First-principles data

Q: What does r2SCAN+rVV10 give for SnSc2O (P6_3/mmc, No. 194)?
A: The unit cell volume is 132.0 Å³ and the number of atoms in the cell is 8.

Task: estimate the optB86b-vdW result for Sr3As2S6 (C2/c, No. 15).
Answer: unit cell volume 1127 Å³, number of atoms in the cell 44 and volume per atom 25.61 Å³

Task: estimate the vdW-DF3-opt2 result for Ti4Ta4Se3S (I4mm).
Answer: unit cell volume 428.9 Å³, number of formula units Z 2 and volume per atom 17.87 Å³

Q: What does DFT-HSE06 give for pyrite-type SiO2 (Pa-3)?
A: The unit cell volume is 86.90 Å³, the number of formula units Z is 4 and the volume per atom is 7.242 Å³.

Task: estimate the revTPSS result for Al2W (Fm-3m, No. 225).
Answer: unit cell volume (12 atoms) 221.7 Å³ and volume per atom 18.48 Å³

Task: estimate the OFR2 result for AgY2Mg (P4/mmm, No. 123).
Answer: unit cell volume (Z = 1) 99.31 Å³

Task: estimate the DFT-r2SCAN result for Os6Mg15Sb2H36 (Pm, No. 6).
Answer: unit cell volume (59 atoms) 584.7 Å³

Q: What does PET-OMat-S (machine-learned potential) give for stannite-type FeCu2GeS4?
A: The unit cell volume (Z = 2) is 299.0 Å³.

Task: estimate the DFT-r2SCAN result for Al3ZnIr4 (Im-3m, No. 229).
Answer: unit cell volume 214.6 Å³ and number of atoms in the cell 16

Q: What does PBEsol+D3(BJ) give for gamma-CuBr?
A: The unit cell volume is 167.9 Å³ and the number of formula units Z is 4.

Q: What does BEEF-vdW give for cubic Laves phase Co2Nb?
A: The unit cell volume is 308.4 Å³, the number of atoms in the cell is 24 and the volume per atom is 12.85 Å³.

Task: estimate the MACE-MPA-0 (machine-learned potential) result for MgB2TiO6 (R-3, No. 148).
Answer: unit cell volume (hexagonal axes, Z = 3) 283.3 Å³ and volume per atom 9.445 Å³

Task: estimate the DFT-r2SCAN result for MnCuS2 (Cm, No. 8).
Answer: unit cell volume (16 atoms) 303.4 Å³

Task: estimate the MACE-MPA-0 (machine-learned potential) result for InAl3Cd2O8 (R-3m, No. 166).
Answer: unit cell volume (hexagonal axes) 488.3 Å³ and number of formula units Z 3

Task: estimate the DFT-r2SCAN result for Al2STe2 (Imm2, No. 44).
Answer: unit cell volume (Z = 2) 296.5 Å³

Task: estimate the DFT-r2SCAN result for lizardite-1T (Mg3Si2O9H4).
Answer: unit cell volume 178.4 Å³ and number of atoms in the cell 18

Q: What does r2SCAN+D3(BJ) give for Bi4Sb2S3 (P-3m1, No. 164)?
A: The unit cell volume is 255.2 Å³ and the number of atoms in the cell is 9.

Task: estimate the MEAM (force field) result for AgZr2 (I4/mmm).
Answer: unit cell volume 127.4 Å³ and number of formula units Z 2

Task: estimate the HSE06+D3 result for frankdicksonite (BaF2).
Answer: unit cell volume 232.4 Å³ and number of atoms in the cell 12

Task: estimate the DFT-r2SCAN result for W2RhAl3 (R-3m).
Answer: unit cell volume (hexagonal axes, Z = 3) 258.2 Å³ and volume per atom 14.34 Å³

Q: What does HSEsol give for Tl4RbF5 (I4/m, No. 87)?
A: The unit cell volume is 427.8 Å³ and the number of atoms in the cell is 20.

Task: estimate the vdW-DF3-opt1 result for GeC (P2/m, No. 10).
Answer: unit cell volume (Z = 2) 63.70 Å³

Q: What does rigid-ion Morse (force field) give for ilmenite-type SnMgO3 (R-3, No. 148)?
A: The unit cell volume (hexagonal axes, 30 atoms) is 343.6 Å³.

Q: What does PBEsol+D3(BJ) give for Al3Ga2InSb6 (P3m1, No. 156)?
A: The unit cell volume is 345.5 Å³, the number of atoms in the cell is 12 and the volume per atom is 28.79 Å³.

Q: What does DFT-PBEsol give for NbTiLaBaO6 (Fdd2, No. 43)?
A: The unit cell volume (Z = 16) is 2045 Å³ and the volume per atom is 12.78 Å³.

Task: estimate the DFT-r2SCAN result for Ni2P (Fm-3m, No. 225).
Answer: unit cell volume (Z = 4) 140.8 Å³

Q: What does DFT-PBEsol give for CuAgCo (Imm2, No. 44)?
A: The unit cell volume is 77.49 Å³ and the number of atoms in the cell is 6.

Task: estimate the DFT-PBEsol result for wurtzite BeSe (P63mc).
Answer: unit cell volume 67.76 Å³, number of atoms in the cell 4 and volume per atom 16.94 Å³

Task: estimate the revPBE result for Co3S4 (Fd-3m).
Answer: unit cell volume (56 atoms) 831.6 Å³

Q: What does MACE-MPA-0 (machine-learned potential) give for TiGe3O8 (C2/m, No. 12)?
A: The unit cell volume (24 atoms) is 238.7 Å³.

Task: estimate the PBE+D3(BJ) result for CdTe.
Answer: unit cell volume (Z = 4) 279.9 Å³

Q: What does DFT (LDA) give for SnAg3NaSe4 (P-43m, No. 215)?
A: The unit cell volume is 248.1 Å³ and the number of formula units Z is 1.